Calculated properties

At the DFT-r2SCAN level, Ba6Ga5N (space group R-3c) (remark: metallic, and in good metals electrons carry most of the heat) shows a bulk-to-shear modulus ratio of 1.72, a vl of 3.19 km/s, a vt of 1.83 km/s, an average sound velocity of 2.03 km/s, a θ_Debye of 191 K and a minimum lattice thermal conductivity κ_min of 0.38 W m-1 K-1.
According to r2SCAN+rVV10, CaY5Sb6 (space group C2/m) has a Drude plasma energy ħΩ_p of 2.74 eV, a √⟨v_F²⟩ of 6.34 ×10⁵ m/s, a figure of merit ρ0λ of 43.1 ×10⁻¹⁶ Ω m², a lowest Drude plasma frequency of 2.74 eV, an ωp,max of 2.75 eV and a ρλ along the most favorable axis of 43.0 ×10⁻¹⁶ Ω m².
According to PBEsol+DMFT, Au9 Cu2 Mn1 (space group P4/mmm) (at 10 GPa) has a largest screened d-shell local moment in the paramagnetic phase of 3.972 μ_B and a max. instantaneous d moment of 4.049 μ_B.
At the DFT-r2SCAN level, the 119Sn Mössbauer spectrum of Co1 Sn1 Zn1 (space group Cmcm) shows a δIS (Sn, rel. to CaSnO3 or SnO2) of 1.79 mm/s, a QS(Sn) of 0.81 mm/s, a Sn-site Vzz of -9.75 ×10²¹ V/m² and an EFG asymmetry parameter η at the Sn site of 0.13.
At the DFT-HSE06 level, Si on Al's site in Sr3AlP3 (space group Cmce) (remark: further charges may be stable) shows a (+1/0) donor level above the valence band of 1.76 eV and a donor ionization energy (+1/0) of 0.03 eV.
According to DFT-r2SCAN, Ga1 Ni5 Rh6 (space group Immm) has a Drude plasma energy ħΩ_p of 4.79 eV, a √⟨v_F²⟩ of 3.32 ×10⁵ m/s, a figure of merit ρ0λ of 9.36 ×10⁻¹⁶ Ω m², a lowest Drude plasma frequency of 4.55 eV, an ωp,max of 4.97 eV and a ρλ along the most favorable axis of 8.72 ×10⁻¹⁶ Ω m².
At the r2SCAN+rVV10 level, amorphous Si–Al–P–O (17.6 at.% Si, 9.5 at.% Al, 6.8 at.% P and 66.2 at.% O) (remark: a learned potential made the glass) shows an isochoric specific heat capacity from harmonic phonons at 500 K of 0.972 J g⁻¹ K⁻¹ and an isochoric specific heat capacity from harmonic phonons at 600 K of 1.04 J g⁻¹ K⁻¹.
According to DFT-r2SCAN, Al1 Hf1 Mg14 (space group Amm2) has a NN Mg–Al separation of 3.05 Å, a Mg–Mg nearest-neighbor distance of 3.05 Å and a NN Mg–Hf separation of 3.08 Å.
At the DFT-r2SCAN level, Au4 In1 (space group P21/c) shows an interband ε2 averaged over 800–2500 nm of 44.
At the DFT-HSE06 level, Al5 Ni1 Pt3(11-20) surface (space group P3m1) (4.1 Å thick film) (remark: doubtful: it includes the strain energy of another functional's geometry) shows a surface energy σ of 1.38 J m-2.
According to DFT-r2SCAN, Pd1 Y1 Zn1 (space group Pnma) has a hyperbolic window width of 0.00 eV and an interband ε2 averaged over 800–2500 nm of 41.
At the r2SCAN+rVV10 level, Cs2PdI2Br4 (space group I4/mmm) shows a ⟨q_Bader⟩(Cs) of 0.85 e, a ⟨q_Bader⟩(Pd) of 0.48 e, a ⟨q_Bader⟩(I) of -0.12 e and a ⟨q_Bader⟩(Br) of -0.49 e.